Computed values

[DFT-r2SCAN] CaIrO3-type F3NaZn: conduction-band density-of-states effective mass = 0.52 m_e, conduction band effective density of states Nc at 300 K = 9.5e+18 cm⁻³, CB1–CB2 separation = 2.56 eV, valence-band hole effective mass = 3.2 m_e, m*_DOS,h = 14 m_e, VB effective density of states at 300 K = 1.3e+21 cm⁻³
[r2SCAN+rVV10] YInI4 (C2/m): mean atomic volume = 42 A^3/atom
[r2SCAN with spin–orbit coupling] CsCl-type RuSi (Pm-3m) (remark: The undoped crystal's own electrons and holes change the coefficient by 10 μV/K or more up to 10²⁰ per cm³ at 300 K, up to 10²¹ at 600 K and up to 10²¹ at 900 K, and the second set's often at heavier doping and lower temperature too. Those values, of which some even have their sign reversed, hang on the overlap, and on giving electrons and holes the same relaxation time. HSE06 gives these bands no gap): intrinsic Seebeck coefficient at 300 K = -10 uV/K, intrinsic Seebeck coefficient at 600 K = -11 uV/K, intrinsic Seebeck coefficient at 900 K = -9 uV/K
[r2SCAN+rVV10] FrKSb3 (Fmmm): plasma frequency ωp = 0.32 eV, root mean square (RMS) electron velocity on the Fermi surface = 2.49 ×10⁵ m/s, lowest plasma frequency ωp = 0.16 eV, max. plasma freq. = 0.49 eV, ρλ product along the best axis = 604 ×10⁻¹⁶ Ω m²
[HSE06+D3] As2O3 (R3m): calculated band gap Eg = 4.5 eV [experiment: As2O3 (phase not stated): band gap 4.0 eV (approximate value)]
[DFT-r2SCAN] Au2Ga2PtSn2 (C2/m): orbital-resolved DOS at EF for Pt 5d (eV⁻¹ per Pt atom) = 0.21, orbital-resolved DOS at EF for Au 5d (eV⁻¹ per Au atom) = 0.096, orbital-resolved DOS at EF for Ga 4s (eV⁻¹ per Ga atom) = 0.073, orbital-resolved DOS at EF for Ga 4p (eV⁻¹ per Ga atom) = 0.39, orbital-resolved DOS at EF for Sn 5s (eV⁻¹ per Sn atom) = 0.099, orbital-resolved DOS at EF for Sn 5p (eV⁻¹ per Sn atom) = 0.39
[DFT-HSE06] AcCs2LaSe4 (P2/m) (remark: doubtful): electron band mass = 0.52 m_e
[DFT-HSE06] F6GaLiRa (P312): calculated band gap Eg = 8.2 eV